First-principles data

PBEsol run on PbRu2SnO6 (P4/mmm) (remark: doubtful; another spin order may be lower) finished: total magnetic moment = 3.21 μB per formula unit
r2SCAN+rVV10 run on AgGaTeSe (Cc) finished: magnetic moment = 0.00 μB/formula unit
r2SCAN+U run on Rb2InCrCl6 (P21/c) finished: total magnetic moment = 0.00 μB per formula unit
AM05 run on Fe3Au3O8 (R32) (remark: another spin order may be lower) finished: net moment m per formula unit = 8.93 μB